Computed values

When Y4HfIr5 (#123) is calculated with r2SCAN meta-GGA, the states at the Fermi level per eV per atom of its element (Y 4d) is 0.17, the states at the Fermi level per eV per atom of its element (Hf 5d) is 0.37 and the states at the Fermi level per eV per atom of its element (Ir 5d) is 0.35.